DFT (PBEsol) gives Cr₃Ti₅ [P4/mmm] (lattice fixed to that of V₅Cr₃) a mean density of states in a window of roughly ±0.2 eV centred on EF of 1.549 states/eV per atom.
r2SCAN+U predicts that MgCu₃Si₄O₁₂ [P2/m] has a G of 33 GPa and an elastic modulus (E) of 80 GPa.
r2SCAN+rVV10 predicts that CrBiSe₃ [P2₁/m] (for T = 600 K) has a median group speed of heat-carrying modes in the direction of best heat conduction of 1.5 km/s and a median lifetime of phonons carrying heat along the best-conducting direction of 14 ps.
Measurements on Ir (phase not stated) find a band gap of 0 eV (metallic, no gap). revTPSS predicts that hcp Ir [P6₃/mmc] has a computed Eg of 0.00 eV.
r2SCAN+DMFT at 600 K with a fixed double counting predicts that IrFe₃Si₄ [R3] has a magnetic-ion contribution to the states at the poorer edge of the DMFT gap (0 if there is no gap or a wide band sets it) of 0.00 %.
r2SCAN+rVV10 predicts that ScAuSn(110) [F4̄3m] covered by InBr(110) [Cmcm] has a work of separation of 1.31 J m-2, a minimum interfacial distance of 2.68 Å and an interface dipole of -0.42 eV.
r2SCAN+rVV10 with HSE06 band edges gives CdCN₂(011̄2) [R3̄m] grown on InGaAs₂(100) [P4̄m2] [zincblende (110)] a VBO (CdCN₂ − InGaAs₂) of -1.00 eV and a CBO (CdCN₂ − InGaAs₂) of 2.04 eV.
DFT (PBEsol) predicts that Sc5Co4Ge [P4/mmm] has a frequency of the lowest Γ-point optical mode (negative values denote imaginary frequencies) of 62.26 cm^-1.
DFT (r2SCAN) predicts that pyrochlore iridate Ir₂Eu₂O₇ has an unscreened Drude plasma energy of 1.17 eV, a lowest bulk plasmon energy of 1.74 eV, a width Δ(ħω) of the transparency band above the plasmon of 0.00 eV, an αs (opaque sample) of 67 %, a fraction of daylight transmitted by a 10-nm-thick film of 97 % and an average interband ε₂ between 800 and 2500 nm of 13.
r2SCAN+U predicts that BaCr2O4 [Pmmn] (at 600 K) has a force from third-order IFCs as % of that from second-order IFCs at classical thermal displacements of 20, a % of heat-carrying phonon scattering from 4ph processes of 8 and an off-diagonal contribution to lattice thermal conductivity in percent of 8.
mBEEF gives MgPb4S4Se [Imm2] an electron band mass of 0.26 m0.
DFT (r2SCAN) gives AlZr₃O [Pm3̄m] a formation energy per atom of -1.26 eV atom⁻¹.
DFT (PBEsol) predicts that IrNi₃ [Immm] has a mean density of states in a window of roughly ±0.2 eV centred on EF of 1.783 states/eV per atom and an average Fermi velocity of 1.968 10⁵ m/s.
r2SCAN+rVV10 with HSE06 band edges predicts that Pbca HfO2(001) on I4/mmm SrO2(001) has a VBO (HfO₂ − SrO₂) of -0.25 eV and a CBO (HfO₂ − SrO₂) of 1.05 eV.
hybrid DFT (HSE06) gives V₂TlRbCl₈ [R3̄] a computed minimum direct energy gap of 3.42 eV and a bandgap calculated with spin–orbit coupling (SOC) of 3.38 eV.
DFT (r2SCAN) gives kesterite-type ZnAg₂GeS₄ an elastic modulus c16 of -0.3 GPa.
r2SCAN+SOC gives holes in the valence band of Li₂B₆O₉F₂ [Cc] (remark: The holes are so heavy that they may hop rather than move in bands, which the calculation assumes) a thermoelectric power (TEP) at 900 K with doping of 1e+18 per cubic centimetre of 794 μV K⁻¹, a thermoelectric power (TEP) at 900 K with doping of 1e+19 per cubic centimetre of 596 μV K⁻¹, a thermoelectric power (TEP) at 900 K with doping of 1e+20 per cubic centimetre of 397 μV K⁻¹ and a thermoelectric power (TEP) at 900 K with doping of 1e+21 per cubic centimetre of 196 μV K⁻¹.
Boltzmann equation in PET-MAD, on a structure that the potential relaxed and DFT didn't predicts that Ca₂PF [Pmmn] (temperature: 300, grain: 20) has an average phonon thermal conductivity at 300 K from Boltzmann transport with an ML potential of 5.62 W/(m·K), a MLIP-BTE lattice thermal conductivity κL in the best-conducting direction at 300 K of 6.67 W/(m·K), a min. principal κL (300 K, BTE, MLIP) of 4.75 W/(m·K), a highest-to-lowest directional ratio of lattice thermal conductivity κl at 300 K obtained by solving the BTE with a machine learning potential (MLP) of 1.40, a direction-averaged LTC in the isotopically pure limit at 300 K (MLP-based phonon BTE) of 5.67 W/(m·K) and an average phonon linewidth-to-frequency ratio at 300 K from the Boltzmann transport equation with a machine-learned interatomic potential of 1.80 %.
r2SCAN+U gives Na3Np4O12 [R-3] a convex hull distance ΔE_hull of 58 meV atom⁻¹ and a crystallographic density Dx of 7.11 g/cm3.
Eliashberg theory (on r2SCAN's linear response, with PBEsol's spin-orbit correction) predicts that Zr₃Te₂ [I4/mmm] has a r2SCAN electronic specific heat coefficient γ, including any spin-orbit correction of 5.82 mJ/(mol K²), a superconducting transition temperature from anisotropic Eliashberg theory in r2SCAN, including any correction for spin-orbit coupling of 0.3 K, an electron-phonon coupling strength from r²SCAN with any correction for spin-orbit interaction of 0.33, a Tc (iso. Eliashberg, r2SCAN, incl. any SOC correction) of 0.0 K, an electron–phonon coupling constant times mean square phonon energy of 68.5 meV² and a logarithmic moment ω_log of the Eliashberg spectral function at the r2SCAN level, after any spin-orbit correction of 12.1 meV.
DFT (r2SCAN) gives Zn₄CdSe₄Te [Imm2] (at 2 GPa) (remark: without LO-TO splitting) an ω_max(Γ) of 236 cm^-1.
DFT (PBEsol) gives Cd₄S₃Se [I4/mmm] (uniaxial strain ∥ [100]: +2%) a frequency of the lowest Γ-point optical mode (negative values denote imaginary frequencies) of 37.19 cm^-1.
r2SCAN with HSE06 band edges predicts that the point defect W_Sb in double perovskite YBa₂SbO₆ (remark: further charges may be stable) has a PL FWHM (300 K, hole capture, initial charge 0) of 0.71 eV.
r2SCAN+rVV10 and r2SCAN predicts that SnGaAgSe₄ [I4̄] (remark: signs depend on the cell's orientation) has a piezoelectric constant e14 of 0.17 C/m², a piezoelectric constant e15 of -0.03 C/m², a piezoelectric constant e31 of 0.03 C/m² and a piezoelectric constant e36 of 0.15 C/m².